Computed values

| compound | space group | theory | result | experiment |
|---|---|---|---|---|
| SrCoIrAs<sub>2</sub> | I-4m2 | DFT-r2SCAN | energy above hull 50 meV/atom; cohesive energy 4.52 eV/atom; states at Fermi level 0.43 per eV per atom; unenhanced Sommerfeld coefficient 5.10 mJ/(mol K²); density 8.32 g/cm³; formation energy with spin-orbit coupling -0.640 eV/atom | - |
| Ca<sub>6</sub>In<sub>2</sub>NF | Fm-3m | DFT-r2SCAN | energy above hull 0.0 meV/atom; cohesive energy 3.52 eV/atom; states at Fermi level 0.64 per eV per atom; unenhanced Sommerfeld coefficient 15.2 mJ/(mol K²); density 3.46 g/cm³ | - |
| Ga2OsO6 | P42/mnm | DFT-r2SCAN | energy above hull 36 meV/atom; cohesive energy 5.02 eV/atom; states at Fermi level 0.25 per eV per atom; unenhanced Sommerfeld coefficient 5.22 mJ/(mol K²); density 7.70 g/cm³; formation energy with spin-orbit coupling -1.603 eV/atom | - |
| Mn<sub>5</sub>Ru<sub>3</sub> | Pmmm | DFT-r2SCAN | energy above hull 20 meV/atom; cohesive energy 4.50 eV/atom; states at Fermi level 0.61 per eV per atom; unenhanced Sommerfeld coefficient 11.52 mJ/(mol K²); density 8.79 g/cm³ | - |
| Y<sub>2</sub>Ir<sub>4</sub>ZnGe<sub>3</sub> | P-4m2 | DFT-r2SCAN | energy above hull 47 meV/atom; cohesive energy 5.78 eV/atom; states at Fermi level 0.57 per eV per atom; unenhanced Sommerfeld coefficient 13.5 mJ/(mol K²); density 11.58 g/cm³; formation energy with spin-orbit coupling -0.782 eV/atom | - |
| Y<sub>4</sub>CuIn | P2<sub>1</sub>/m | DFT-r2SCAN | energy above hull 53 meV/atom; cohesive energy 4.08 eV/atom; states at Fermi level 0.66 per eV per atom; unenhanced Sommerfeld coefficient 9.36 mJ/(mol K²); density 5.47 g/cm³ | - |
| Mg<sub>12</sub>In<sub>3</sub>Bi | P4/mmm | DFT-r2SCAN | energy above hull 21 meV/atom; cohesive energy 1.99 eV/atom; states at Fermi level 0.43 per eV per atom; unenhanced Sommerfeld coefficient 16.0 mJ/(mol K²); density 3.88 g/cm³; formation energy with spin-orbit coupling -0.109 eV/atom | - |
| Pd<sub>7</sub>GaP<sub>2</sub> | I4/mmm | DFT-r2SCAN | energy above hull 29 meV/atom; cohesive energy 4.36 eV/atom; states at Fermi level 0.37 per eV per atom; unenhanced Sommerfeld coefficient 8.7 mJ/(mol K²); density 9.73 g/cm³ | - |
| CrRuRh<sub>6</sub> | P4/mmm | DFT-r2SCAN | energy above hull 22 meV/atom; cohesive energy 5.36 eV/atom; states at Fermi level 0.93 per eV per atom; unenhanced Sommerfeld coefficient 17.60 mJ/(mol K²); density 11.72 g/cm³ | - |
| Ag<sub>5</sub>AuSn<sub>2</sub> | Pbam | DFT-r2SCAN | energy above hull 56 meV/atom; cohesive energy 3.02 eV/atom; states at Fermi level 0.33 per eV per atom; unenhanced Sommerfeld coefficient 6.16 mJ/(mol K²); density 10.71 g/cm³; formation energy with spin-orbit coupling 0.022 eV/atom | - |
| Sr2Rh3PdAs4 | P-4m2 | DFT-r2SCAN | energy above hull 47 meV/atom; cohesive energy 4.39 eV/atom; states at Fermi level 0.57 per eV per atom; unenhanced Sommerfeld coefficient 13.5 mJ/(mol K²); density 7.74 g/cm³ | - |
| Ti<sub>2</sub>PSe | R3m | DFT-r2SCAN | energy above hull 79 meV/atom; cohesive energy 5.07 eV/atom; states at Fermi level 0.65 per eV per atom; unenhanced Sommerfeld coefficient 6.16 mJ/(mol K²); density 5.16 g/cm³ | - |
| VFe<sub>14</sub>Ga | Cmmm | DFT-r2SCAN | energy above hull 11 meV/atom; cohesive energy 4.61 eV/atom; states at Fermi level 0.47 per eV per atom; unenhanced Sommerfeld coefficient 17.8 mJ/(mol K²); density 7.86 g/cm³ | - |
| TiPd5Ag2 | I4/mmm | DFT-r2SCAN | energy above hull 7 meV/atom; cohesive energy 4.24 eV/atom; states at Fermi level 0.39 per eV per atom; unenhanced Sommerfeld coefficient 7.36 mJ/(mol K²); density 10.71 g/cm³ | - |
| Ba<sub>2</sub>CuAl<sub>7</sub> | P-4m2 | DFT-r2SCAN | energy above hull 61 meV/atom; cohesive energy 3.55 eV/atom; states at Fermi level 0.34 per eV per atom; unenhanced Sommerfeld coefficient 7.9 mJ/(mol K²); density 3.81 g/cm³ | - |
| Ba<sub>2</sub>Ag<sub>3</sub>GaGe<sub>4</sub> | P-4m2 | DFT-r2SCAN | energy above hull 71 meV/atom; cohesive energy 3.44 eV/atom; states at Fermi level 0.42 per eV per atom; unenhanced Sommerfeld coefficient 9.9 mJ/(mol K²); density 6.93 g/cm³ | - |
| TlEu<sub>2</sub>Se<sub>3</sub> | Immm | r2SCAN+rVV10 | energy above hull 5 meV/atom; cohesive energy 4.28 eV/atom; states at Fermi level 1.15 per eV per atom; unenhanced Sommerfeld coefficient 16.26 mJ/(mol K²); density 7.15 g/cm³; formation energy with spin-orbit coupling -1.726 eV/atom | - |
| YFe<sub>6</sub>Sn<sub>6</sub> | P6/mmm | DFT-r2SCAN | energy above hull 71 meV/atom; cohesive energy 4.05 eV/atom; states at Fermi level 0.43 per eV per atom; unenhanced Sommerfeld coefficient 13.3 mJ/(mol K²); density 8.28 g/cm³; formation energy with spin-orbit coupling -0.075 eV/atom | - |
| LuBe<sub>13</sub> | Fm-3c | DFT-r2SCAN | energy above hull 0.0 meV/atom; cohesive energy 4.03 eV/atom; states at Fermi level 0.17 per eV per atom; unenhanced Sommerfeld coefficient 5.6 mJ/(mol K²); density 3.77 g/cm³ | density = 3.681 g/cm³ (X-ray density) |
| Ca<sub>3</sub>Pd<sub>3</sub>Sn | Cmcm | DFT-r2SCAN | energy above hull 36 meV/atom; cohesive energy 3.85 eV/atom; states at Fermi level 0.51 per eV per atom; unenhanced Sommerfeld coefficient 8.47 mJ/(mol K²); density 5.69 g/cm³; formation energy with spin-orbit coupling -0.735 eV/atom | - |
| Fe<sub>3</sub>PdPt<sub>2</sub> | Imma | DFT-r2SCAN | energy above hull 5 meV/atom; cohesive energy 5.18 eV/atom; states at Fermi level 0.63 per eV per atom; unenhanced Sommerfeld coefficient 8.82 mJ/(mol K²); density 13.29 g/cm³; formation energy with spin-orbit coupling -0.260 eV/atom | - |
| MnTa2Te4 | C2/m | DFT-r2SCAN | energy above hull 52 meV/atom; cohesive energy 4.45 eV/atom; states at Fermi level 0.30 per eV per atom; unenhanced Sommerfeld coefficient 4.97 mJ/(mol K²); density 8.85 g/cm³; formation energy with spin-orbit coupling -0.414 eV/atom | - |
| Ca<sub>3</sub>Mg | P4/mmm | DFT-r2SCAN | energy above hull 15 meV/atom; cohesive energy 2.02 eV/atom; states at Fermi level 1.02 per eV per atom; unenhanced Sommerfeld coefficient 9.64 mJ/(mol K²); density 1.61 g/cm³ | - |
| Y<sub>6</sub>SnBi<sub>2</sub>Te<sub>3</sub> | C2/m | r2SCAN+rVV10 | energy above hull 9 meV/atom; cohesive energy 4.87 eV/atom; states at Fermi level 0.31 per eV per atom; unenhanced Sommerfeld coefficient 8.8 mJ/(mol K²); density 6.70 g/cm³; formation energy with spin-orbit coupling -1.345 eV/atom | - |